Formula; Symmetry; Functional; ΔH_f [eV/atom]
Gd3InO6; Cmc21; r2SCAN; -3.21